KTiCl4 (C2/c) | r2SCAN+U+rVV10 | c-axis hole effective mass 2.0 m_0 | hole effective mass along the b axis 11 m_0 | hole effective mass along a* 16 m_0
Sc2Ga3AlN6 (C2/m), (100) surface plane, 9.1 Å film | DFT-HSE06 | calculated band gap Eg 2.29 eV
ThCoGe (Pnma) | DFT-r2SCAN | cell volume per atom 19.2 A^3/atom
Fr2NaRhF6 (Fm-3m) | DFT-r2SCAN | cell volume per atom 17.4 A^3/atom
NbNi3P3 (Pnma) | r2SCAN+rVV10 | magnetization M 0.00 μB per atom
Hf2TaSi2, (100)-oriented film, about 14 Å thick (on the ordered crystal's own axes), with Zr for the outermost Hf | DFT-HSE06 | work function φ 3.74 eV
MgTe2O5(110) (Pbcn) on InGaO3(0001) (P6_3/mmc) | r2SCAN+rVV10 | work of separation 1.58 J/m² | shortest interatomic distance across the interface 1.90 angstrom | interface dipole 0.0384 eV
Sc2MgCo2 (Immm) | r2SCAN + spin-orbit coupling | magnetocrystalline anisotropy constant 0.089 MJ/m³ | magnetic anisotropy energy (MAE) 0.024 meV per magnetic atom
ordered K0.5Na1.5Al2Se3 (C2/m) | r2SCAN+rVV10 | EFG Vzz (K) -1.59 ×10²¹ V/m² | potassium electric field gradient (EFG) asymmetry parameter 0.01 | modulus of the potassium nuclear quadrupole coupling e²Qq/h 2.32 MHz | highest nuclear quadrupole resonance frequency of potassium 1.16 MHz | EFG Vzz (Al) -3.43 ×10²¹ V/m² | aluminum electric field gradient (EFG) asymmetry parameter 0.06
Th3Ni3Sn4 (I-43d) | DFT-r2SCAN | density of states at the Fermi level 1.08 per eV per atom
Cd4SeF6 (R-3m) | DFT-r2SCAN | cadmium 4d occupation number per atom 10 | occupied Cd 4d band centre relative to the VBM -7.90 eV | selenium 4p occupation number per atom 5.2 | occupied Se 4p band centre relative to the VBM -2.12 eV | fluorine 2p occupation number per atom 5.8 | occupied F 2p band centre relative to the VBM -4.71 eV
ordered In0.5Al0.5P0.5As0.5 (Pmm2), +1% biaxial strain in the (001) plane | DFT-r2SCAN | lowest q = 0 optical phonon frequency ν_opt (minus sign if imaginary) 86.81 cm⁻¹ | orientation-averaged phonon thermal conductivity at 300 K 30.35 W m-1 K-1 | isotopically pure lattice thermal conductivity κ_pure at 300 K, averaged over x, y and z 30.45 W m-1 K-1
C12H7CuF5N (P-1) | r2SCAN+rVV10 | hole effective mass along the b axis 0.86 m_0
SrIrO4 (Cmc2_1) | DFT-r2SCAN | rigidity modulus 46.5 GPa | tensile modulus 123 GPa | Poisson coefficient 0.32 | D_calc 7.19 g/cm³ | hydrostatic bulk modulus 101 GPa | A^U 3.2
ScTaO4 (scandium tantalate) (P2_1/c), at 600 K | DFT-r2SCAN | κL along a in a single 100 nm grain 3.0 W m-1 K-1 | lattice thermal conductivity κL of an individual 100 nm crystallite along the b axis 3.5 W m-1 K-1 | lattice thermal conductivity κL of an individual 100 nm crystallite along the c axis 4.6 W m-1 K-1
NiS(02-21) (R3m) on Ca3PN(110) (Pm-3m) | r2SCAN+rVV10 (remark: this method failed a lab check: work of separation) | work of separation 1.37 J/m²
Nb2CrFe3 (R-3m) | DFT-r2SCAN | 11 component of the elastic stiffness tensor in Voigt notation 302 GPa | 12 component of the elastic stiffness tensor in Voigt notation 122 GPa | 13 component of the elastic stiffness tensor in Voigt notation 94.3 GPa | 33 component of the elastic stiffness tensor in Voigt notation 284 GPa | 44 component of the elastic stiffness tensor in Voigt notation 77.8 GPa | 14 component of the elastic stiffness tensor in Voigt notation 11.2 GPa
Pnma Ca3AsN(110) on P63/mmc WSe2(0001) | r2SCAN+rVV10 | work of separation 0.468 J/m² | shortest interatomic distance across the interface 3.10 angstrom | interface dipole -1.55 eV
MnPdCu4 (C2/m) | DFT-r2SCAN | Mn atomic magnetic moment μ(Mn) 3.99 Bohr magnetons | Pd atomic magnetic moment μ(Pd) 0.13 Bohr magnetons
Ca2VO4 (Cmce) | r2SCAN+U | formation energy -3.04 eV/atom
BaBiSbO6 (P-31c), Co-for-Bi substitution (Co_Bi) | r2SCAN with HSE06 band edges (remark: further charges may be stable) | PL band width W(300 K) for electron capture by the +1 state 0.50 eV
Al(111) (Fm-3m) on PtSe2(0001) (P-3m1) | r2SCAN+rVV10 | work of separation 0.700 J/m² | shortest interatomic distance across the interface 2.64 angstrom | CPD -0.830 eV
Mg5Pt3 (I4/mcm), (101) surface plane, 11.7 Å film | N12 (remark: doubtful) | DOS near EF (about ±0.2 eV) 0.430 states/eV per atom
Sc3Ni2Si3 (Cmcm) | DFT-r2SCAN | rigidity modulus 81.9 GPa | tensile modulus 203 GPa | Poisson coefficient 0.24 | D_calc 4.47 g/cm³ | hydrostatic bulk modulus 130 GPa | A^U 0.05